| compound | space group | theory | result |
|---|---|---|---|
| Sr₂CdTeO₆ | C2/m | SevenNet-0+D3(BJ) (machine-learned potential) | unit cell volume 279.3 Å³; number of atoms in the cell 20 |
| Au₅SiP | P4/mmm | PBEsol | cell volume V (7 atoms) 120.8 Å³ |
| Fr3KPt2BiSb3 | P21/m | r2SCAN+rVV10 | unit cell volume (Z = 2) 765.6 Å³ |
| rock salt cesium iodide | - | LAK | unit cell volume 467.0 Å³; number of formula units Z 4 |
| Ga₂NI | P6̄m2 | r2SCAN+rVV10 | conventional cell volume (Z = 2) 171.2 Å³; volume per atom 21.41 Å³ |
| YAlSc₈Ga₂N₁₂ | C2/m | PBEsol | cell volume 525.6 Å³; number of formula units Z 2 |
| rock salt zinc sulfide | Fm3̄m | MACE-MPA-0 (machine-learned potential) | unit cell volume 132.1 Å³; number of formula units Z 4 |
| Sr₂IrRhN₂ (strontium iridium rhodium nitride) | Pmmm | PET-OMat-S (machine-learned potential) | unit cell volume 113.0 Å³; number of formula units Z 1 |